Calculated properties

We ran harmonic phonons (r2SCAN+U, with PBEsol+U's Born charges) on monoclinic CuAs2O6 (C2/m, no. 12) and found that its r2SCAN+U frequency of the lowest zone-center optical mode (imaginary reported as negative) is 139 cm^-1, its highest Γ-point phonon frequency without LO-TO splitting (r2SCAN+U) is 754 cm^-1, its lowest vibrational frequency among modes that double the unit cell (r2SCAN with Hubbard U, negative for an unstable mode) is -30 cm^-1, its frequency of the most unstable phonon mode from r²SCAN+U (negative, or 0 if all modes are stable) is -30 cm^-1 and its highest lattice vibrational frequency from r2SCAN with a Hubbard U correction is 787 cm^-1.